CoBiTeO6 in P-31c was studied in r2SCAN+U, where its constant-volume heat capacity (Cv, 50 K) equals 27.9 J/(mol K), its constant-volume heat capacity (Cv, 100 K) equals 63.9 J/(mol K), its constant-volume heat capacity (Cv, 200 K) equals 126.0 J/(mol K), its constant-volume heat capacity (Cv, 298 K) equals 164.7 J/(mol K), its constant-volume heat capacity (Cv, 600 K) equals 206.1 J/(mol K) and its constant-volume heat capacity (Cv, 1000 K) equals 216.9 J/(mol K). MgCdSi2P4 in I-4 was studied in r²SCAN, where its constant-volume heat capacity (Cv, 50 K) equals 33.6 J/(mol K), its constant-volume heat capacity (Cv, 100 K) equals 78.4 J/(mol K), its constant-volume heat capacity (Cv, 200 K) equals 140.0 J/(mol K), its constant-volume heat capacity (Cv, 298 K) equals 167.2 J/(mol K), its constant-volume heat capacity (Cv, 600 K) equals 190.4 J/(mol K) and its constant-volume heat capacity (Cv, 1000 K) equals 196.0 J/(mol K). Within r²SCAN, HfCr3Cu2S8 in Pmna is found to have a constant-volume heat capacity (Cv, 50 K) of 60 J/(mol K), a constant-volume heat capacity (Cv, 100 K) of 161 J/(mol K), a constant-volume heat capacity (Cv, 200 K) of 273 J/(mol K), a constant-volume heat capacity (Cv, 298 K) of 311 J/(mol K), a constant-volume heat capacity (Cv, 600 K) of 339 J/(mol K) and a constant-volume heat capacity (Cv, 1000 K) of 346 J/(mol K). Within r²SCAN, Sr3ScB3O9 in R-3 is found to have a constant-volume heat capacity (Cv, 50 K) of 45 J/(mol K), a constant-volume heat capacity (Cv, 100 K) of 126 J/(mol K), a constant-volume heat capacity (Cv, 200 K) of 219 J/(mol K), a constant-volume heat capacity (Cv, 298 K) of 270 J/(mol K), a constant-volume heat capacity (Cv, 600 K) of 346 J/(mol K) and a constant-volume heat capacity (Cv, 1000 K) of 376 J/(mol K). MoSi2-type FeAl2 in I4/mmm was studied in r²SCAN, where its constant-volume heat capacity (Cv, 50 K) equals 4.8 J/(mol K), its constant-volume heat capacity (Cv, 100 K) equals 23.7 J/(mol K), its constant-volume heat capacity (Cv, 200 K) equals 52.2 J/(mol K), its constant-volume heat capacity (Cv, 298 K) equals 63.0 J/(mol K), its constant-volume heat capacity (Cv, 600 K) equals 71.7 J/(mol K) and its constant-volume heat capacity (Cv, 1000 K) equals 73.5 J/(mol K). Within r2SCAN+rVV10, Ba2MnHfSe5 in Cmc21 is found to have a constant-volume heat capacity (Cv, 50 K) of 99.0 J/(mol K), a constant-volume heat capacity (Cv, 100 K) of 170.1 J/(mol K), a constant-volume heat capacity (Cv, 200 K) of 207.9 J/(mol K), a constant-volume heat capacity (Cv, 298 K) of 216.9 J/(mol K), a constant-volume heat capacity (Cv, 600 K) of 222.3 J/(mol K) and a constant-volume heat capacity (Cv, 1000 K) of 224.1 J/(mol K). Within r²SCAN, Au3K3Rb4O2 in Immm is found to have a constant-volume heat capacity (Cv, 50 K) of 190 J/(mol K), a constant-volume heat capacity (Cv, 100 K) of 246 J/(mol K), a constant-volume heat capacity (Cv, 200 K) of 281 J/(mol K), a constant-volume heat capacity (Cv, 298 K) of 290 J/(mol K), a constant-volume heat capacity (Cv, 600 K) of 298 J/(mol K) and a constant-volume heat capacity (Cv, 1000 K) of 299 J/(mol K). Within r²SCAN, RuInO4 in P21/c is found to have a constant-volume heat capacity (Cv, 50 K) of 15.0 J/(mol K), a constant-volume heat capacity (Cv, 100 K) of 44.4 J/(mol K), a constant-volume heat capacity (Cv, 200 K) of 88.8 J/(mol K), a constant-volume heat capacity (Cv, 298 K) of 113.4 J/(mol K), a constant-volume heat capacity (Cv, 600 K) of 138.6 J/(mol K) and a constant-volume heat capacity (Cv, 1000 K) of 145.2 J/(mol K). Within r²SCAN, ordered Ba0.5Sr1.5Ge in Pmc21 is found to have a constant-volume heat capacity (Cv, 50 K) of 41.7 J/(mol K), a constant-volume heat capacity (Cv, 100 K) of 63.0 J/(mol K), a constant-volume heat capacity (Cv, 200 K) of 71.7 J/(mol K), a constant-volume heat capacity (Cv, 298 K) of 73.2 J/(mol K), a constant-volume heat capacity (Cv, 600 K) of 74.4 J/(mol K) and a constant-volume heat capacity (Cv, 1000 K) of 74.7 J/(mol K). ZnSeO3 in Pbca was studied in r²SCAN, where its constant-volume heat capacity (Cv, 50 K) equals 20.5 J/(mol K), its constant-volume heat capacity (Cv, 100 K) equals 46.5 J/(mol K), its constant-volume heat capacity (Cv, 200 K) equals 78.5 J/(mol K), its constant-volume heat capacity (Cv, 298 K) equals 95.5 J/(mol K), its constant-volume heat capacity (Cv, 600 K) equals 115.0 J/(mol K) and its constant-volume heat capacity (Cv, 1000 K) equals 121.0 J/(mol K). Within r²SCAN, ordered W0.875Mo0.125 in R-3m is found to have a constant-volume heat capacity (Cv, 50 K) of 5.6 J/(mol K), a constant-volume heat capacity (Cv, 100 K) of 15.6 J/(mol K), a constant-volume heat capacity (Cv, 200 K) of 22.0 J/(mol K), a constant-volume heat capacity (Cv, 298 K) of 23.6 J/(mol K), a constant-volume heat capacity (Cv, 600 K) of 24.6 J/(mol K) and a constant-volume heat capacity (Cv, 1000 K) of 24.8 J/(mol K). ordered CdTe0.25Se0.75 in R3m was studied in r2SCAN+rVV10, where its constant-volume heat capacity (Cv, 50 K) equals 23.2 J/(mol K), its constant-volume heat capacity (Cv, 100 K) equals 38.4 J/(mol K), its constant-volume heat capacity (Cv, 200 K) equals 46.4 J/(mol K), its constant-volume heat capacity (Cv, 298 K) equals 48.2 J/(mol K), its constant-volume heat capacity (Cv, 600 K) equals 49.4 J/(mol K) and its constant-volume heat capacity (Cv, 1000 K) equals 49.8 J/(mol K). Mn2CoO6 in C2/m was studied in r2SCAN+U+rVV10, where its constant-volume heat capacity (Cv, 50 K) equals 11.7 J/(mol K), its constant-volume heat capacity (Cv, 100 K) equals 36.9 J/(mol K), its constant-volume heat capacity (Cv, 200 K) equals 105.3 J/(mol K), its constant-volume heat capacity (Cv, 298 K) equals 152.1 J/(mol K), its constant-volume heat capacity (Cv, 600 K) equals 201.6 J/(mol K) and its constant-volume heat capacity (Cv, 1000 K) equals 216.0 J/(mol K). Sn3As4 in P-43m was studied in r2SCAN+rVV10, where its constant-volume heat capacity (Cv, 50 K) equals 65.8 J/(mol K), its constant-volume heat capacity (Cv, 100 K) equals 121.1 J/(mol K), its constant-volume heat capacity (Cv, 200 K) equals 157.5 J/(mol K), its constant-volume heat capacity (Cv, 298 K) equals 166.6 J/(mol K), its constant-volume heat capacity (Cv, 600 K) equals 172.2 J/(mol K) and its constant-volume heat capacity (Cv, 1000 K) equals 173.6 J/(mol K). LiCSO3F3 in P21/c was studied in r2SCAN+rVV10, where its constant-volume heat capacity (Cv, 50 K) equals 41.4 J/(mol K), its constant-volume heat capacity (Cv, 100 K) equals 68.4 J/(mol K), its constant-volume heat capacity (Cv, 200 K) equals 112.5 J/(mol K), its constant-volume heat capacity (Cv, 298 K) equals 142.2 J/(mol K), its constant-volume heat capacity (Cv, 600 K) equals 189.0 J/(mol K) and its constant-volume heat capacity (Cv, 1000 K) equals 208.8 J/(mol K). Ba3MnTa2O9 in P-3m1 was studied in r2SCAN+U, where its constant-volume heat capacity (Cv, 50 K) equals 70 J/(mol K), its constant-volume heat capacity (Cv, 100 K) equals 164 J/(mol K), its constant-volume heat capacity (Cv, 200 K) equals 261 J/(mol K), its constant-volume heat capacity (Cv, 298 K) equals 308 J/(mol K), its constant-volume heat capacity (Cv, 600 K) equals 354 J/(mol K) and its constant-volume heat capacity (Cv, 1000 K) equals 366 J/(mol K). V3Ca2O8 in P63 was studied in r2SCAN+U, where its constant-volume heat capacity (Cv, 50 K) equals 29 J/(mol K), its constant-volume heat capacity (Cv, 100 K) equals 91 J/(mol K), its constant-volume heat capacity (Cv, 200 K) equals 192 J/(mol K), its constant-volume heat capacity (Cv, 298 K) equals 246 J/(mol K), its constant-volume heat capacity (Cv, 600 K) equals 300 J/(mol K) and its constant-volume heat capacity (Cv, 1000 K) equals 315 J/(mol K). Within r2SCAN+rVV10, CaH4P2O4 in C2/c is found to have a constant-volume heat capacity (Cv, 50 K) of 36 J/(mol K), a constant-volume heat capacity (Cv, 100 K) of 77 J/(mol K), a constant-volume heat capacity (Cv, 200 K) of 118 J/(mol K), a constant-volume heat capacity (Cv, 298 K) of 145 J/(mol K), a constant-volume heat capacity (Cv, 600 K) of 202 J/(mol K) and a constant-volume heat capacity (Cv, 1000 K) of 236 J/(mol K). FeSb2 in Pnnm was studied in r²SCAN, where its constant-volume heat capacity (Cv, 50 K) equals 23.4 J/(mol K), its constant-volume heat capacity (Cv, 100 K) equals 49.8 J/(mol K), its constant-volume heat capacity (Cv, 200 K) equals 66.6 J/(mol K), its constant-volume heat capacity (Cv, 298 K) equals 70.8 J/(mol K), its constant-volume heat capacity (Cv, 600 K) equals 73.8 J/(mol K) and its constant-volume heat capacity (Cv, 1000 K) equals 74.4 J/(mol K). Within r²SCAN, V2EuK3O8 in P21/m is found to have a constant-volume heat capacity (Cv, 50 K) of 77 J/(mol K), a constant-volume heat capacity (Cv, 100 K) of 160 J/(mol K), a constant-volume heat capacity (Cv, 200 K) of 238 J/(mol K), a constant-volume heat capacity (Cv, 298 K) of 276 J/(mol K), a constant-volume heat capacity (Cv, 600 K) of 323 J/(mol K) and a constant-volume heat capacity (Cv, 1000 K) of 339 J/(mol K). Within r²SCAN, Pt3Sr2O8 in R-3m is found to have a constant-volume heat capacity (Cv, 50 K) of 40 J/(mol K), a constant-volume heat capacity (Cv, 100 K) of 99 J/(mol K), a constant-volume heat capacity (Cv, 200 K) of 190 J/(mol K), a constant-volume heat capacity (Cv, 298 K) of 244 J/(mol K), a constant-volume heat capacity (Cv, 600 K) of 300 J/(mol K) and a constant-volume heat capacity (Cv, 1000 K) of 315 J/(mol K). NaInSe2 in R-3m was studied in r²SCAN, where its constant-volume heat capacity (Cv, 50 K) equals 40.0 J/(mol K), its constant-volume heat capacity (Cv, 100 K) equals 75.2 J/(mol K), its constant-volume heat capacity (Cv, 200 K) equals 92.8 J/(mol K), its constant-volume heat capacity (Cv, 298 K) equals 96.4 J/(mol K), its constant-volume heat capacity (Cv, 600 K) equals 98.8 J/(mol K) and its constant-volume heat capacity (Cv, 1000 K) equals 99.6 J/(mol K). Within r²SCAN, SmB3O6 in C2/c is found to have a constant-volume heat capacity (Cv, 50 K) of 18 J/(mol K), a constant-volume heat capacity (Cv, 100 K) of 54 J/(mol K), a constant-volume heat capacity (Cv, 200 K) of 104 J/(mol K), a constant-volume heat capacity (Cv, 298 K) of 141 J/(mol K), a constant-volume heat capacity (Cv, 600 K) of 202 J/(mol K) and a constant-volume heat capacity (Cv, 1000 K) of 229 J/(mol K). Within r2SCAN+U, AlMnCoO4 in P4122 is found to have a constant-volume heat capacity (Cv, 50 K) of 9.1 J/(mol K), a constant-volume heat capacity (Cv, 100 K) of 38.5 J/(mol K), a constant-volume heat capacity (Cv, 200 K) of 93.8 J/(mol K), a constant-volume heat capacity (Cv, 298 K) of 126.7 J/(mol K), a constant-volume heat capacity (Cv, 600 K) of 159.6 J/(mol K) and a constant-volume heat capacity (Cv, 1000 K) of 168.7 J/(mol K).